First-principles data

Within HSE06 with spin–orbit coupling, n-type conduction in trigonal ordered Ba0.5Ca0.5CO3 (space group #150) is found to have an absolute Seebeck coefficient S(T = 600 K) at doping level N = 1e+18 cm⁻³ of -584 μV K⁻¹, an absolute Seebeck coefficient S(T = 600 K) at doping level N = 1e+19 cm⁻³ of -387 μV K⁻¹, an absolute Seebeck coefficient S(T = 600 K) at doping level N = 1e+20 cm⁻³ of -198 μV K⁻¹ and an absolute Seebeck coefficient S(T = 600 K) at doping level N = 1e+21 cm⁻³ of -50 μV K⁻¹.